Computed values

| Compound | Symmetry | System | Functional | Remark | Result |
|---|---|---|---|---|---|
| Y2InPb3 | Cmmm | - | DFT (r2SCAN) | - | imaginary part of the dielectric constant due to interband transitions at 0.5 eV 90; imaginary part of the dielectric constant due to interband transitions at 0.75 eV 75; imaginary part of the dielectric constant due to interband transitions at 1 eV 47; imaginary part of the dielectric constant due to interband transitions at 1.25 eV 33; imaginary part of the dielectric constant due to interband transitions at 1.5 eV 27; imaginary part of the dielectric constant due to interband transitions at 2 eV 19 |
| Al2Cs3Sb3 | P21/m, No. 11 | Ba at the Cs position, Wyck. 2e, frac. coords [0.96, 0.25, 0.6] | hybrid DFT (HSE06) | further charges may be stable | (1+/0) donor level above the valence band 1.21 eV; (1+/0) donor level below the conduction band 0.05 eV |
| RuRhPt2 | P4mm | - | DFT (r2SCAN) | - | V/N 14 Å³ per atom |
| Ca6SnSiO2 | Fm-3m | - | DFT (PBEsol) | - | calculated band gap E_g 0.0 eV |
| NaSO4 | P-1, No. 2 | - | DFT (PBEsol) | - | calculated minimum direct energy gap 3.937 eV |
| beta-FeSe (001) surface | P4/nmm, No. 129 | outermost layer Se, subsurface 2 Fe, from the bulk band edges | r2SCAN+rVV10 | - | VBM depth below vacuum 4.9 eV |
| SnCr4S8 | F-43m, No. 216 | parallel spin configuration | r2SCAN-L | - | largest on-site spin moment 2.927 Bohr magnetons |
| Pb3O2(OH)Cl | Pmc21 | - | r2SCAN+rVV10 shifted to the HSE06 gap | - | photon energy hν at the 1 per micron onset of direct absorption 3.16 eV; calculated absorption onset relative to the band gap 0.11 eV; photon energy hν at the 10 per micron onset of direct absorption 4.02 eV; α at 589 nm (direct transitions only) 0.00 per μm; limiting efficiency of a 0.5-micrometre-thick solar cell based on the direct absorption spectrum 3.0 % |
| Al2CrHf3C2 | P3m1, No. 156 | neutral N interstitial defect, periodic cell with 32 atoms | PBEsol+DMFT | - | maximum long-time d-shell magnetic moment in the paramagnetic phase 0.954 Bohr magnetons; largest instantaneous d-shell magnetic moment 2.225 Bohr magnetons |
| SrLiAs | Pnma, No. 62 | - | DFT (r2SCAN) | - | linear pressure coefficient of E_g -55.5 meV/GPa; calculated V(dE_g/dV) 2.24 eV; calculated dE_g^dir/d ln V 2.24 eV; hydrostatic bulk modulus 40.3 GPa |
| Mo2O13P3 | C2/c, No. 15 | - | r2SCAN+U | - | net magnetization 0.1 μB/atom |
| CaO3 | Aea2, No. 41 | neutral Ca monovacancy, in the calcium-rich limit | DFT (r2SCAN) | - | ΔE_f without atomic relaxation 9.15 eV; total magnetic moment change ΔM 2 Bohr magnetons |
| V2HfF8 | C2/m, No. 12 | - | r2SCAN+U | - | √⟨u_a²⟩ of Hf at 298 K 0.088 Å; root mean square displacement (RMSD) of Hf along the crystallographic b axis at 298 K 0.075 Å; √⟨u_c²⟩ of Hf at 298 K 0.098 Å; √⟨u_a²⟩ of V at 298 K 0.089 Å; root mean square displacement (RMSD) of V along the crystallographic b axis at 298 K 0.086 Å; √⟨u_c²⟩ of V at 298 K 0.079 Å |
| Ir3Fe2 | R-3m, No. 166 | - | DFT (r2SCAN) | - | imaginary part of the dielectric constant due to interband transitions at 0.5 eV 125; imaginary part of the dielectric constant due to interband transitions at 0.75 eV 95; imaginary part of the dielectric constant due to interband transitions at 1 eV 61; imaginary part of the dielectric constant due to interband transitions at 1.25 eV 55; imaginary part of the dielectric constant due to interband transitions at 1.5 eV 43; imaginary part of the dielectric constant due to interband transitions at 2 eV 28 |
| Y0.767Sc0.233S | Fm-3m, No. 225 | configurationally random alloy | DFT (r2SCAN) | - | V/N 20 Å³ per atom |
| HfNa2Cl6 | R-3, No. 148 | - | r2SCAN+rVV10 | - | root-mean-square displacement of Na along one axis at 298 K 0.196 Å; root-mean-square displacement of Hf along one axis at 298 K 0.132 Å; root-mean-square displacement of Cl along one axis at 298 K 0.162 Å |
| WNbTa2 | Fm-3m, No. 225 | - | DFT (r2SCAN) | - | reflectance trough wavelength 550 nm; dip reflectivity R_dip 46 % |
| ZrSi2O6 | C2/c, No. 15 | Zr monovacancy, defect formation energy minimized over growth conditions | r2SCAN with HSE06 band edges | further charges may be stable | defect formation energy ΔH_D,q (q = +1, E_F = E_V) 5.92 eV; defect formation energy ΔH_D,q (q = 0, E_F = E_V) 7.42 eV; defect formation energy ΔH_D,q (q = -1, E_F = E_V) 9.76 eV; defect formation energy ΔH_D,q (q = -2, E_F = E_V) 12.59 eV; defect formation energy ΔH_D,q (q = -3, E_F = E_V) 16.15 eV; defect formation energy ΔH_D,q (q = -4, E_F = E_V) 20.22 eV |
| InAs/AlAs0.25Sb0.75 on GaSb(110) | - | - | HSE06 + spin-orbit coupling | - | conduction band offset of the second layer with respect to the first layer 1.325 eV; valence band offset of the first layer with respect to the second layer -0.116 eV; calculated band gap E_g of the first layer 0.253 eV; calculated band gap E_g of the second layer 1.462 eV |
| HfMoZr4N6 | Pm | - | hybrid DFT (HSE06) | - | calculated band gap E_g 0.0 eV |
| VBa2O4 | I4/mmm, No. 139 | - | r2SCAN+U | - | net magnetization 0.0 μB/atom |
| MgAg2Cl5 | C2/m, No. 12 | - | r2SCAN+rVV10 | - | Ag-4d N(E_F) per eV per Ag atom 0.52; Cl-3p N(E_F) per eV per Cl atom 0.31 |
| PbCsPO4 | Pnma, No. 62 | at T = 300 K | DFT (r2SCAN) | - | 50% thermal conductivity accumulation frequency 30 cm-1; 90% thermal conductivity accumulation frequency 188 cm-1 |
| Mo2KP3O14 | P21, No. 4 | - | DFT (r2SCAN) | - | K 3p PDOS per atom integrated over occupied states 6.0; DOS-weighted average of E − E_VBM over occupied K 3p states -10.82 eV; Mo 4d PDOS per atom integrated over occupied states 3.4; DOS-weighted average of E − E_VBM over occupied Mo 4d states -3.79 eV; P 3p PDOS per atom integrated over occupied states 1.1; DOS-weighted average of E − E_VBM over occupied P 3p states -5.63 eV |
| Mo2InBi3O12 | C2/c, No. 15 | Sn at the In position, defect formation energy minimized over growth conditions | r2SCAN with HSE06 band edges | further charges may be stable | formation energy for E_F in the middle of the band gap -0.51 eV |
| MoTe4Br | P-1, No. 2 | - | r2SCAN and r2SCAN+rVV10 | - | low-frequency dielectric constant 19 |
| GaAs | - | Li interstitial defect adjacent to B at the Ga position | hybrid DFT (HSE06) | - | pair binding energy for Fermi energy at the valence band edge (energy cost of separating the pair) -0.10 eV; pair binding energy for Fermi energy at mid-gap (energy cost of separating the pair) -0.10 eV; pair binding energy for Fermi energy at the conduction band edge (energy cost of separating the pair) -0.10 eV; pair binding energy for neutral defects (energy cost of separating the pair) -0.10 eV |
| AlIr2NbSr | I-4m2, No. 119 | - | DFT (LDA) | - | heat of formation -0.6 eV per atom |
| AlN | - | Zr at the Al position adjacent to C at the N position | hybrid DFT (HSE06) | C_N–Zr_Al(+4) may not be converged | (4+/3+) transition level above the valence band 0.01 eV; (4+/3+) transition level below the conduction band 5.58 eV |
| VLi3S3Se | R3m, No. 160 | - | DFT (r2SCAN) | - | strong optical absorption onset E_onset at 10 μm⁻¹ 2.458 eV; power reflection coefficient at 589 nm 18.69 %; n at 589 nm 2.523; Im(ñ) at 589 nm 0.000; n at 193 nm 1.355; Im(ñ) at 193 nm 0.106 |
| BeNb2Si | P21/m, No. 11 | - | DFT (r2SCAN) | - | average energy of a set of vacancies 3.24 eV |
| HgAsP | R3m | - | r2SCAN+rVV10 | - | stiffness matrix element C11 101 GPa; stiffness matrix element C12 22.6 GPa; stiffness matrix element C13 11.4 GPa; stiffness matrix element C33 28.7 GPa; stiffness matrix element C44 4.7 GPa; stiffness matrix element C14 1.0 GPa |